Computed values

| crystal | symmetry | case | theory | remark | result |
|---|---|---|---|---|---|
| vertical PtSSe/MoSe$_2$ heterostructure of monolayers | - | - | HSE06 with r²SCAN's spin-orbit shift | - | calculated energy gap of MoSe$_2$ 1.79 eV; calculated energy gap of PtSSe 2.11 eV |
| ZrPd5Zn | P4/mmm | - | r²SCAN | - | 400–700 nm absorption cross section per volume of a sphere in water in the small-particle limit 8.1 μm²/μm³; 700–1350 nm absorption cross section per volume of a sphere in water in the small-particle limit 5.5 μm²/μm³ |
| NbRu$_2$ | P6$_3$/mmc | keeping the MoRu$_2$ lattice | r²SCAN | - | density of states within about 0.2 eV of the Fermi energy 0.930 states/eV per atom; free-carrier plasma energy averaged over all directions 6.268 eV; Drude plasma frequency for light polarized in the basal plane 6.645 eV; intraband plasma energy for polarisation parallel to the c axis 5.435 eV; (ρλ)_avg over directions 6.452 10⁻¹⁶ Ω m²; basal-plane ρλ 5.704 10⁻¹⁶ Ω m² |
| Ti$_4$IrAu | P4/mmm | - | r²SCAN | - | density of states within about 0.4 eV of the Fermi energy 0.521 states/eV per atom |
| Fr$_2$LiYBr$_6$ | Fm-3m | - | r²SCAN+rVV10 shifted to the HSE06 gap | - | direct-transition absorption onset at α = 10 × 10⁴ cm⁻¹ 5.63 eV; direct contribution to the absorption coefficient at 589 nm 0.00 per μm; maximum theoretical PV efficiency for a 0.5-micrometer-thick absorber (direct absorption only) 0.0 % |
| In0.3125Ga0.6875As/ZnSe0.75Te0.25 on InP(110) | - | - | HSE06 + SOC | - | valence band offset of In$_{0.3125}$Ga$_{0.6875}$As with respect to ZnSe$_{0.75}$Te$_{0.25}$ 0.597 eV; calculated energy gap of In$_{0.3125}$Ga$_{0.6875}$As 0.537 eV; calculated energy gap of ZnSe$_{0.75}$Te$_{0.25}$ 1.716 eV |
| NaLiPuO3 | P21/m | - | r²SCAN | - | hole effective mass along b 0.82 m_0; hole mass along an axis tilted 6° from [101] 44 m_0 |
| Cs8AgAu3Bi4 | C2/m | - | PET-OMAD-S (machine-learned potential) | - | formation energy -0.39 eV atom⁻¹ |
| Sc$_3$Zr$_2$Bi$_3$ | P6$_3$/mcm | - | r²SCAN | - | real permittivity ε′ at 633 nm 4.9; ε″(633 nm) 14 |
| Sc$_2$Zr | Cmcm | - | r²SCAN | - | resistivity–mean free path product along the worst axis 29.4 ×10⁻¹⁶ Ω m²; degree of spin polarization of the current -36 % |
| La4Ga3Al | Pmm2 | - | r²SCAN | - | E$_{coh}$ 4.10 eV atom⁻¹; density ρ 5.78 g cm⁻³ |
| Pt$_2$SnGe$_2$ | C2/m | - | r²SCAN | - | λ$_{dip}$ (reflectance) 440 nm; reflectivity at the dip 50 % |
| elpasolite Rb$_2$KYF$_6$ | Fm-3m | - | r²SCAN | - | electric field gradient V$_{zz}$ at Rb 0.00 ×10²¹ V/m²; electric field gradient V$_{zz}$ at K 0.00 ×10²¹ V/m²; electric field gradient V$_{zz}$ at Y 0.00 ×10²¹ V/m²; electric field gradient V$_{zz}$ at F -0.78 ×10²¹ V/m²; η$_Q$(F) 0.00 |
| K$_2$Ru(NO)(NO$_2$)$_2$Cl$_3$ | P2$_1$/m | - | r²SCAN | - | hole effective mass along b 5.8 m_0; hole effective mass along a 6.0 m_0 |
| ThPt$_2$ | I4/mmm | (001) slab, film 7.2 angstroms in thickness | SOGGA | - | density of states within about 0.2 eV of the Fermi energy 0.347 states/eV per atom |
| CuGeO$_3$ | - | lithium-for-copper substitution in a sheet, 1 out of 6 | BLYP | doubtful: it includes the strain energy of another functional's geometry | energy of substitution -2.62 eV |
| Tb$_3$GaO$_6$ | Cmc2$_1$ | - | r²SCAN | - | elastic tensor component C$_{11}$ 267 GPa; elastic tensor component C$_{12}$ 86.1 GPa; elastic tensor component C$_{13}$ 97.6 GPa; elastic tensor component C$_{22}$ 255 GPa; elastic tensor component C$_{23}$ 96.3 GPa; elastic tensor component C$_{33}$ 311 GPa |
| PtSnP | P21/c | - | r²SCAN | - | formation energy -0.55 eV atom⁻¹ |
| V$_4$O$_5$F$_7$ | P1 | - | r²SCAN+U | - | formation energy relative to the convex hull 10 meV/atom; density ρ 3.49 g cm⁻³ |
| Zr$_3$TiNb$_4$O$_{12}$N$_4$ | Cm | - | HSE06 | - | magnetic moment per atom 0.00 μB per atom |
| LaCu$_2$ZnGa | I-4m2 | - | r²SCAN | - | distance between nearest copper atoms 2.47 Å; distance between the nearest copper and gallium atoms 2.49 Å; distance between the nearest copper and zinc atoms 2.49 Å; distance between the nearest lanthanum and copper atoms 3.23 Å |
| LaCuP$_2$ | P4/nmm | - | r²SCAN | - | mean atoms-in-molecules (AIM) basin volume for La 20.5 Å3; mean atoms-in-molecules (AIM) basin volume for Cu 12.0 Å3; mean atoms-in-molecules (AIM) basin volume for P 21.7 Å3 |
| In$_2$GeO$_2$ | Cmcm | - | r²SCAN | - | formation energy -1.23 eV atom⁻¹ |
| C$_{18}$H$_{15}$FN$_2$O$_2$ | P-1 | - | r²SCAN+rVV10 | - | effective mass of holes at 5° to the c-axis 2.7 m_0; hole mass 5° off the bc-plane normal 8.1 m_0; effective mass of holes at 13° to the ac-plane normal 36 m_0 |